Computed values

NiZr2O5 [C2/c, No. 15] was studied in r2SCAN+U, where its net moment equals 0.00 μB/formula unit.

CdAu2Se4 [P-4, No. 81] was studied in r2SCAN+rVV10, where its net magnetic moment equals 0.00 μB/formula unit.

SbOCl [Pnma, No. 62] was studied in r2SCAN+D4, where its magnetic moment equals 0.00 μB per formula unit.

GeTe3I2 [P-3m1, No. 164] was studied in r2SCAN+D4, where its net moment per formula unit equals 0.00 μB.

Within DFT-r2SCAN, ErNiSn [P63mc, No. 186] (remark: 4f moments left out) is found to have a net moment of 0.00 μB/formula unit.

CoPt2Cu2 [R3m, No. 160] was studied in DFT-HSE06 (remark: another spin order may be lower), where its total spin moment equals 2.29 μB/formula unit.

Within r2SCAN+rVV10, MoReS4 [P-6m2, No. 187] (remark: another spin order may be lower) is found to have a total magnetic moment of 0.91 μB per formula unit.

CoTi [Pm-3m] was studied in DFT-r2SCAN (remark: doubtful), where its magnetic moment per formula unit equals 0.86 μB.

Within DFT (LDA), CdMnSeTe [R3m, No. 160] (remark: not the ground state) is found to have a magnetic moment of 4.98 μB/formula unit.

Within r2SCAN+rVV10, MgBeF4 [P3121, No. 152] is found to have a total spin moment of 0.00 μB per formula unit.

Within r2SCAN+U, CsNpV2O8 [C2/m, No. 12] is found to have a M_tot per f.u. of 2.00 μ_B.

Within DFT-HSE06, NdVO3 [Pnma, No. 62] (remark: 4f moments left out) is found to have a total spin moment of 0.00 μB/formula unit.

PbTcO3 [Imma, No. 74] was studied in DFT-HSE06, where its total moment μ_tot equals 0.00 μB per formula unit.

Within r2SCAN+U, Li2FeScO4 [Imma, No. 74] is found to have a magnetic moment of 0.00 μB per formula unit.

Within DFT-r2SCAN, AgFeV2O7 [P-1] is found to have a total moment μ_tot of 0.00 μB per formula unit.

LaTeI [Pmmn, No. 59] was studied in r2SCAN+D4, where its net magnetic moment equals 0.00 μB per formula unit.

Within DFT (LDA), NbMnP [Pnma, No. 62] (remark: other calculations of this phase find no net moment) is found to have a total spin moment per formula unit of 0.81 μB.

CsSnO(BO3) [P-62m] was studied in DFT-r2SCAN, where its total moment μ_tot equals 0.00 μB per formula unit.

Ba2CrTaO6 [Fm-3m, No. 225] was studied in DFT-HSE06 (remark: not the ground state), where its net moment per formula unit equals 3.0 μB.

L12 PaIr3 was studied in r2SCAN+rVV10, where its net magnetic moment equals 0.00 μB per formula unit.

NaLi2PH2 [Pmc21, No. 26] was studied in DFT-r2SCAN, where its magnetic moment equals 0.00 μB per formula unit.

Ti2FeIr [P4/mmm, No. 123] was studied in DFT-PBEsol, where its net moment equals 0.60 μB/formula unit.

Within DFT-r2SCAN, Li3AlSe3 [P3m1, No. 156] is found to have a magnetic moment of 0.00 μB/formula unit.

spinel Ni2GeO4 was studied in r2SCAN+rVV10 (remark: other calculations of this phase find no net moment), where its magnetic moment per formula unit equals 4.00 μB.

PaB12 [Fm-3m, No. 225] was studied in DFT-r2SCAN, where its magnetic moment equals 0.00 μB per formula unit.

Within DFT-r2SCAN, Nb5IrB4 [Pmmn] is found to have a net magnetic moment of 0.00 μB per formula unit.

Within DFT-r2SCAN, HfZrMn4 [R3m] is found to have a total magnetic moment per formula unit of 4.4 μB.

Within revPBE, Fe2SeO6 [P42/mnm, No. 136] (remark: not the ground state) is found to have a M_tot per f.u. of 3.03 μ_B.

Within r2SCAN+rVV10, Ge5OSe4 [P-3, No. 147] is found to have a total magnetic moment of 0.00 μB/formula unit.

Within DFT-r2SCAN, Y2CoAg [P4/mmm, No. 123] (remark: doubtful; another spin order may be lower) is found to have a magnetic moment per formula unit of 0.66 μB.

Within DFT-r2SCAN, Ba2CaF6 [I4/mmm, No. 139] is found to have a magnetic moment of 0.00 μB per formula unit.

TiBr2Cl [Ama2, No. 40] was studied in DFT-r2SCAN, where its M_tot per f.u. equals 0.00 μ_B.